First-principles data

[TPSS] CaMg3Rh4N4 [I-42m, tetragonal]: calculated bandgap energy = 0.00 eV
[r²SCAN+rVV10] P4_12_12 MgAs4(100)/F-43m ZnSe(110) interface: work of separation W_sep = 0.58 J/m², shortest interfacial contact distance = 2.40 Å, interfacial dipole energy = -0.17 eV
[AM05] Gd5Si3 [P6_3/mcm, hexagonal]: E_form = -0.70 eV atom⁻¹
[r²SCAN+U] Sr3FeScO6 [R-3c, rhombohedral], calculated at 300 K: median velocity of phonons carrying heat along the best-conducting direction = 3.2 km/s, median τph (heat carriers, highest-κ direction) = 2.8 ps